Compound  Symmetry  Functional  Remark  Result
Ni$_2$CoCuIn$_2$  P3m1, #156  PBEsol+DMFT  -  maximum long-time d-shell magnetic moment in the paramagnetic phase 0.521 μB; largest unscreened (instantaneous) d-shell local moment 1.450 μB; effective mass enhancement 1.658
RhSeCl  R3m, #160  r²SCAN+rVV10  -  bulk modulus 39 GPa
As$_2$OS$_2$  P1, #1  r²SCAN+rVV10  -  number of electrons in occupied 3p states per S atom 4.4; band center ε_3p − E$_{VBM}$ of occupied S states -2.55 eV
Zn$_3$InGa$_3$  P6$_3$/mmc, #194  r²SCAN  -  number of electrons in occupied 3d states per Zn atom 10; E$_F$-referenced center of mass of the occupied Zn 3d partial DOS -7.83 eV; number of electrons in occupied 5s states per In atom 1.6; E$_F$-referenced center of mass of the occupied In 5s partial DOS -5.35 eV; number of electrons in occupied 5p states per In atom 2.6; E$_F$-referenced center of mass of the occupied In 5p partial DOS -3.50 eV
PdGa3Sn  P21/m  r²SCAN  -  interband imaginary permittivity ε″ at 0.5 eV 104; interband imaginary permittivity ε″ at 0.75 eV 78; interband imaginary permittivity ε″ at 1 eV 75; interband imaginary permittivity ε″ at 1.25 eV 58; interband imaginary permittivity ε″ at 1.5 eV 51; interband imaginary permittivity ε″ at 2 eV 36
HoHSe  P-6m2, #187  r²SCAN  4f levels left out  calculated smallest direct band-gap energy E$_g$,dir 2.38 eV
LiNb$_3$O$_8$  Cmcm, #63  r²SCAN  elastically unstable  mass per unit volume 3.96 g/cc
K2CoCl4  P21/m  r²SCAN+U+rVV10  -  mean Co spin moment together with the spin it induces in its surroundings 3 μB